Compound	Symmetry	Case	Theory	Result
CuAuF5	P-1	at 300 K	r2SCAN	κL,a 2.2 W/m·K; b-axis lattice thermal conductivity 1.8 W/m·K; κL along c 2.1 W/m·K
alpha-B	-	T = 600 K	r2SCAN	κL,a 32 W/m·K; b-axis lattice thermal conductivity 32 W/m·K; κL along c 64 W/m·K
YFeW2O8	P-1	T = 300 K	r2SCAN+U	lattice contribution to the thermal conductivity 2.7 W/m·K; isotopically pure κph 2.7 W/m·K; lattice contribution to the thermal conductivity with 100 nm grains 2.2 W/m·K; phononic thermal diffusivity 1.0 mm²/s; volumetric heat capacity at constant volume 2.61 MJ/(m³ K); heat-capacity-weighted mean anharmonic linewidth relative to frequency (%) 2.4
ZnSnF6	R-3	T = 300 K	r2SCAN	lattice contribution to the thermal conductivity 5.2 W/m·K; isotopically pure κph 5.2 W/m·K; lattice contribution to the thermal conductivity with 100 nm grains 4.2 W/m·K; phononic thermal diffusivity 2.0 mm²/s; volumetric heat capacity at constant volume 2.62 MJ/(m³ K); heat-capacity-weighted mean anharmonic linewidth relative to frequency (%) 3.2
MgGaAlTe4	I-4	T = 600 K	r2SCAN+rVV10	lattice contribution to the thermal conductivity 2.2 W/m·K; isotopically pure κph 2.3 W/m·K; lattice contribution to the thermal conductivity with 100 nm grains 1.5 W/m·K; phononic thermal diffusivity 1.8 mm²/s; volumetric heat capacity at constant volume 1.27 MJ/(m³ K); heat-capacity-weighted mean anharmonic linewidth relative to frequency (%) 2.4
RbMnP	P4/nmm	T = 300 K	r2SCAN+rVV10	lattice contribution to the thermal conductivity 5.9 W/m·K; isotopically pure κph 5.9 W/m·K; lattice contribution to the thermal conductivity with 100 nm grains 3.7 W/m·K; phononic thermal diffusivity 3.6 mm²/s; volumetric heat capacity at constant volume 1.62 MJ/(m³ K); heat-capacity-weighted mean anharmonic linewidth relative to frequency (%) 0.97
MgB12C2	Imma	at 600 K	r2SCAN	κL,a 22 W/m·K; b-axis lattice thermal conductivity 11 W/m·K; κL along c 19 W/m·K
CeEr3S6	P21/m	at 600 K	r2SCAN	κL,a 1.3 W/m·K; b-axis lattice thermal conductivity 2.2 W/m·K; κL along c 1.7 W/m·K
Mg2AlCr3S8	R-3m	at 300 K	r2SCAN	lattice contribution to the thermal conductivity 18 W/m·K; isotopically pure κph 18 W/m·K; lattice contribution to the thermal conductivity with 100 nm grains 8.2 W/m·K; phononic thermal diffusivity 9.5 mm²/s; volumetric heat capacity at constant volume 1.91 MJ/(m³ K); heat-capacity-weighted mean anharmonic linewidth relative to frequency (%) 0.57
Pr3Si2O8Cl	C2/c	T = 300 K	r2SCAN	lattice contribution to the thermal conductivity 1.8 W/m·K; isotopically pure κph 1.9 W/m·K; lattice contribution to the thermal conductivity with 100 nm grains 1.5 W/m·K; phononic thermal diffusivity 0.88 mm²/s; volumetric heat capacity at constant volume 2.10 MJ/(m³ K); heat-capacity-weighted mean anharmonic linewidth relative to frequency (%) 3.2
BaEu2PdO5	P4/mbm	T = 300 K	r2SCAN	κL,a 2.1 W/m·K; b-axis lattice thermal conductivity 2.1 W/m·K; κL along c 2.5 W/m·K
beta-HfB2O5	-	T = 600 K	r2SCAN	lattice contribution to the thermal conductivity 6.4 W/m·K; isotopically pure κph 6.5 W/m·K; lattice contribution to the thermal conductivity with 100 nm grains 4.4 W/m·K; phononic thermal diffusivity 1.6 mm²/s; volumetric heat capacity at constant volume 4.01 MJ/(m³ K); heat-capacity-weighted mean anharmonic linewidth relative to frequency (%) 1.9
CrUSe3	Pnma	at 300 K	r2SCAN	κL,a 1.4 W/m·K; b-axis lattice thermal conductivity 1.2 W/m·K; κL along c 1.0 W/m·K
NiUO4	Imma	T = 300 K	r2SCAN+U	κL,a 7.3 W/m·K; b-axis lattice thermal conductivity 7.3 W/m·K; κL along c 5.9 W/m·K
Mg2MnIn3S8	C2/m	at 300 K	r2SCAN	lattice contribution to the thermal conductivity 4.3 W/m·K; isotopically pure κph 4.3 W/m·K; lattice contribution to the thermal conductivity with 100 nm grains 2.4 W/m·K; phononic thermal diffusivity 2.5 mm²/s; volumetric heat capacity at constant volume 1.73 MJ/(m³ K); heat-capacity-weighted mean anharmonic linewidth relative to frequency (%) 2.2
SrSbAsO6	P312	at 600 K	r2SCAN	κL,a 5.6 W/m·K; b-axis lattice thermal conductivity 5.6 W/m·K; κL along c 2.6 W/m·K
chalcopyrite BeGeAs2	-	T = 600 K	r2SCAN	lattice contribution to the thermal conductivity 20 W/m·K; isotopically pure κph 21 W/m·K; lattice contribution to the thermal conductivity with 100 nm grains 8.6 W/m·K; phononic thermal diffusivity 10 mm²/s; volumetric heat capacity at constant volume 2.01 MJ/(m³ K); heat-capacity-weighted mean anharmonic linewidth relative to frequency (%) 0.71
gamma-CoV2O6	P-1	at 300 K	r2SCAN+U	κL,a 4.8 W/m·K; b-axis lattice thermal conductivity 4.7 W/m·K; κL along c 4.8 W/m·K
Mg2MnSnO6	R3	T = 300 K	r2SCAN+U	lattice contribution to the thermal conductivity 14 W/m·K; isotopically pure κph 15 W/m·K; lattice contribution to the thermal conductivity with 100 nm grains 7.4 W/m·K; phononic thermal diffusivity 4.8 mm²/s; volumetric heat capacity at constant volume 2.94 MJ/(m³ K); heat-capacity-weighted mean anharmonic linewidth relative to frequency (%) 1.0
CuCrHfS4	Imma	at 300 K	r2SCAN	lattice contribution to the thermal conductivity 7.0 W/m·K; isotopically pure κph 7.0 W/m·K; lattice contribution to the thermal conductivity with 100 nm grains 3.3 W/m·K; phononic thermal diffusivity 3.5 mm²/s; volumetric heat capacity at constant volume 1.99 MJ/(m³ K); heat-capacity-weighted mean anharmonic linewidth relative to frequency (%) 1.8
ZnInGaSe3S	P1	at 600 K	r2SCAN+rVV10	κL,a 2.7 W/m·K; b-axis lattice thermal conductivity 2.8 W/m·K; κL along c 3.6 W/m·K
Zn2(TeO3)F2	Pnma	T = 300 K	r2SCAN	lattice contribution to the thermal conductivity 2.6 W/m·K; isotopically pure κph 2.6 W/m·K; lattice contribution to the thermal conductivity with 100 nm grains 2.1 W/m·K; phononic thermal diffusivity 0.94 mm²/s; volumetric heat capacity at constant volume 2.75 MJ/(m³ K); heat-capacity-weighted mean anharmonic linewidth relative to frequency (%) 3.6
Cu2HgSnTe2Se2	C2	T = 300 K	r2SCAN+rVV10	lattice contribution to the thermal conductivity 1.8 W/m·K; isotopically pure κph 1.8 W/m·K; lattice contribution to the thermal conductivity with 100 nm grains 1.1 W/m·K; phononic thermal diffusivity 1.2 mm²/s; volumetric heat capacity at constant volume 1.49 MJ/(m³ K); heat-capacity-weighted mean anharmonic linewidth relative to frequency (%) 3.4
CuInGa4Te8	P-42m	T = 600 K	r2SCAN+rVV10	lattice contribution to the thermal conductivity 2.1 W/m·K; isotopically pure κph 2.1 W/m·K; lattice contribution to the thermal conductivity with 100 nm grains 1.5 W/m·K; phononic thermal diffusivity 1.5 mm²/s; volumetric heat capacity at constant volume 1.34 MJ/(m³ K); heat-capacity-weighted mean anharmonic linewidth relative to frequency (%) 3.1
gamma-Li3VO4	-	T = 600 K	r2SCAN	κL,a 4.7 W/m·K; b-axis lattice thermal conductivity 6.3 W/m·K; κL along c 5.9 W/m·K
Sr2LuRuO6	P21/c	at 300 K	r2SCAN	lattice contribution to the thermal conductivity 3.4 W/m·K; isotopically pure κph 3.4 W/m·K; lattice contribution to the thermal conductivity with 100 nm grains 2.5 W/m·K; phononic thermal diffusivity 1.3 mm²/s; volumetric heat capacity at constant volume 2.53 MJ/(m³ K); heat-capacity-weighted mean anharmonic linewidth relative to frequency (%) 2.7
LaErO3	Pnma	at 300 K	r2SCAN	κL,a 2.3 W/m·K; b-axis lattice thermal conductivity 2.3 W/m·K; κL along c 2.2 W/m·K
Ga8SbAs7	F-43m	T = 300 K	r2SCAN	lattice contribution to the thermal conductivity 28 W/m·K; isotopically pure κph 28 W/m·K; lattice contribution to the thermal conductivity with 100 nm grains 11 W/m·K; phononic thermal diffusivity 17 mm²/s; volumetric heat capacity at constant volume 1.65 MJ/(m³ K); heat-capacity-weighted mean anharmonic linewidth relative to frequency (%) 0.50
YbBr2	Pbcn	at 300 K	r2SCAN+rVV10	κL,a 0.75 W/m·K; b-axis lattice thermal conductivity 0.82 W/m·K; κL along c 0.88 W/m·K
Mg3ZnO4	Cmmm	T = 300 K	r2SCAN	κL,a 19 W/m·K; b-axis lattice thermal conductivity 17 W/m·K; κL along c 22 W/m·K
Zn2TeSe	R3m	T = 600 K	r2SCAN+rVV10	κL,a 5.3 W/m·K; b-axis lattice thermal conductivity 5.3 W/m·K; κL along c 5.0 W/m·K
Sc3In3ZrSe8	R-3m	T = 300 K	r2SCAN+rVV10	κL,a 1.2 W/m·K; b-axis lattice thermal conductivity 1.2 W/m·K; κL along c 0.41 W/m·K